formula  space group  case  method  remark  result  experiment
In4NP3  R3m  (0001) biaxial strain, ε = +3%  HSE  doubtful: the average over energy may be far from the value at the Fermi level itself, and can even change the other way  density of states within about 0.2 eV of the Fermi level 0.030 states/eV per atom  -
lutetium copper oxide (LuCuO2)  P6_3/mmc  (10-10) surface, terminated by CuO2 over 2 Lu, from the bulk band edges  HSE  -  surface electron affinity 1.92 eV  -
Hg2Cd4S3Se3  P3m1  -  Stillinger-Weber (force field)  -  bulk modulus 59 GPa  -
La2AsO2  I4/mmm  -  r²SCAN  -  nearest neighbours (La–O) 2.36 Å; nearest neighbours (La–As) 3.53 Å  -
Pa-Sn compound PaSn4  I4/m  -  r²SCAN  -  density 9.14 g/cm³; energy above competing phases 146 meV/atom; cohesive energy 3.96 eV/atom; states at Fermi level 0.91 per eV per atom  -
alpha-quartz silica  -  vacancy–S complex (V_O–S_O)  HSE  S_O–v_O(+2) has rearranged away from the named sites; S_O–v_O(+2) may not be converged; shallow levels aren't counted  highest stable charge 2 e  -
CaSrNF  R3m  -  HSE  -  formation energy -1.90 eV/atom  -
hafnium zirconium sulfide (Hf2ZrS6)  Cm  uniaxially strained by -1% along [100]  SOGGA  -  energy relative to the unstrained cell 0.638 meV/atom; uniaxial stress, positive in tension -0.937 GPa  -
La2TeO6  P212121  at 300 K  r²SCAN  -  lattice thermal conductivity (a) 3.0 W/(m K); lattice thermal conductivity (b) 3.0 W/(m K); lattice thermal conductivity (c) 2.8 W/(m K)  -
scandium oxide (Sc5O6)  C2/m  -  r²SCAN  metallic, and in good metals electrons carry most of the heat  electronic thermal conductivity by Wiedemann Franz at 300 K 34 W/(m K); bulk over shear modulus 1.57; longitudinal sound speed 8.57 km/s; transverse sound speed 5.03 km/s; mean sound speed 5.57 km/s; Debye temperature 734 K; minimum lattice thermal conductivity 2.0 W/(m K)  -
Pb4LaSb3O13  R3m  -  r²SCAN  -  electron density of states mass 0.40 m_e; effective density of conduction states at 300 K 6.3e+18 per cm³; distance to the next conduction band 1.16 eV; hole mass 14 m_e; hole density of states mass 18 m_e; effective density of valence states at 300 K 1.9e+21 per cm³  -
Mo in contact with GaAs (001)  -  -  r²SCAN  -  interface energy 1.47 J/m²  -
olivine magnesium orthogermanate  -  -  r²SCAN  -  electron density of states mass 0.40 m_e; effective density of conduction states at 300 K 6.3e+18 per cm³; distance to the next conduction band 1.38 eV; hole mass 2.4 m_e; hole density of states mass 2.9 m_e; effective density of valence states at 300 K 1.2e+20 per cm³  -
Ba2Mg2Sb2O  P6_3/mmc  -  r2SCAN+rVV10  -  formation energy -1.62 eV/atom  -
vanadium germanide (V5Ge3)  P6_3/mcm  -  r²SCAN  -  formation energy -0.38 eV/atom  V5Ge3 (tetragonal, I4/mcm): formation enthalpy -331.8 kJ/mol, or -0.4299 eV/atom (298 K)
Ca4As2BrI  R-3m  -  r²SCAN  -  electron effective mass 0.46 m_e  -